Calculated properties

SrCaMgGa7 (Pmm2, orthorhombic), 1:1 superlattice
functional: PET-OMat-S (machine-learned potential)
mean atomic volume: 21.7 Å³ per atom

Zr2InGa (Cmmm, orthorhombic)
functional: PBEsol
mean atomic volume: 19.8 Å³ per atom

KTeO2Br (P21/m)
functional: r²SCAN + SOC
spin splitting of the valence band: 0.00 meV
α (VB spin splitting): 0.00 eV Å
magnitude of the conduction-band spin splitting: 0.00 meV
conduction-band spin-splitting coefficient α: 0.00 eV Å

Co2ZnGa (P4/mmm, tetragonal)
functional: r2SCAN
formation energy: -0.06 eV per atom

Pb2Sn2S3Te (P-1), (100) surface, 20.7 Å film
functional: HSE06
remark: doubtful: the cells may differ in a second way, such as a distortion that only some of them made, so their differences needn't come from the stated change
surface ionization energy: 4.61 eV

BaCaPd4Sn2 (P-6m2, hexagonal)
functional: r2SCAN
imaginary part of the interband dielectric function at 0.5 eV: 43
imaginary part of the interband dielectric function at 0.75 eV: 18
imaginary part of the interband dielectric function at 1 eV: 16
imaginary part of the interband dielectric function at 1.25 eV: 10
imaginary part of the interband dielectric function at 1.5 eV: 6.4
imaginary part of the interband dielectric function at 2 eV: 6.0

B2 TbMg
functional: r2SCAN
plasma frequency: 3.86 eV
rms electron group velocity at E_F: 3.39 ×10⁵ m/s
product of resistivity and mean free path: 12.0 ×10⁻¹⁶ Ω m²

Ag31SbO16N16S8 (P1)
functional: r²SCANh
computed fundamental gap including spin–orbit effects: 1.27 eV
ρ: 6.42 g/cc
energy above the convex hull of competing phases: 428 meV per atom

LiSnP (R-3m, rhombohedral)
functional: r²SCAN+rVV10
mean atomic volume: 20.4 Å³ per atom

YCoGe3 (I4mm, tetragonal)
functional: r2SCAN
CIELAB lightness L*: 81
colour parameter a*: -1
CIE b*: 3
CIELAB chroma C*: 3

antiperovskite K3OBr
functional: r²SCAN+rVV10
B/G ratio: 1.60
speed of sound (longitudinal): 4.14 km/s
v_t: 2.42 km/s
mean sound speed: 2.68 km/s
Debye temperature: 265 K
lower limit of lattice thermal conductivity: 0.55 W m-1 K-1

K3LiP2O7 (C2221, orthorhombic)
functional: r²SCAN shifted to the HSE06 gap
lowest photon energy with direct absorption coefficient α_dir ≥ 1 μm⁻¹: 8.14 eV
computed absorption onset relative to the band gap: 1.26 eV
lowest photon energy with direct absorption coefficient α_dir ≥ 10 μm⁻¹: 8.78 eV
α_dir(589 nm): 0.00 per μm
ideal solar cell efficiency for a 0.5 μm thick absorber with direct absorption only: 0.0 %

Rb2NiSb2 (Cmcm, orthorhombic)
functional: r²SCAN+rVV10
m_h* (∥ c): 2.2 m₀

Li2Ag2Zn2GeSiO8 (P-4)
functional: HSE06
computed fundamental gap including spin–orbit effects: 2.56 eV
ρ: 5.11 g/cc
energy above the convex hull of competing phases: 34 meV per atom

Na3LiAg4F8 (C2/m, monoclinic)
functional: r2SCAN
average Bader volume of Na: 7.4 Å^3
average Bader volume of Li: 3.3 Å^3
average Bader volume of Ag: 17.4 Å^3
average Bader volume of F: 13.6 Å^3

Fe4Pd3Pt2 (C2/m)
functional: r2SCAN
nearest-neighbour bond length d(Fe–Pt): 2.64 Å
nearest-neighbour bond length d(Fe–Pd): 2.65 Å

HfZr3C4 (Pm-3m, cubic), (100) surface, outermost layer Zr2C2, subsurface HfZrC2
functional: r2SCAN
work function φ: 3.98 eV

Pr3Si2 (P4/mbm, tetragonal)
functional: r2SCAN
total magnetic moment μ_tot excluding 4f electrons: 0.75 μB per formula unit
magnetic polarization J with 4f moments omitted: 0.064 T
percent spin polarization at the Fermi level excluding 4f moments: 32

4H-zinc sulfide (P63mc, hexagonal), sulfur-on-zinc antisite defect (SZn), Wyck. 2b, frac. coords. 1/3 2/3 0.25
functional: r²SCAN with HSE06 band edges
double acceptor level (2−/−) above E_v: 2.34 eV
double acceptor level (2−/−) below E_c: 1.06 eV

CuPTe3 (P42/mnm, tetragonal)
functional: HSE06
D(E) averaged from about 0.4 eV below to about 0.4 eV above E_F: 0.347 states/eV per atom

Li2VF6 (P42/mnm, tetragonal)
functional: r²SCAN+U
lithium phonon band centre: 332 cm⁻¹
vanadium phonon band centre: 367 cm⁻¹
fluorine phonon band centre: 309 cm⁻¹

Ca2SnSe3 (P-3m1, trigonal)
functional: r²SCAN+rVV10 shifted to the HSE06 gap
ordinary index n_o at 589 nm (E ⊥ c): 3.09
refractive index n_c at 589 nm: 3.11

Ag2BeSiS4 (I-4, tetragonal)
functional: r2SCAN
effective mass of electrons: 0.28 m₀

CaLaIr2Zn (Imm2, orthorhombic)
functional: r2SCAN
λ at the reflectance dip: 420 nm
minimum reflectance of the dip: 42 %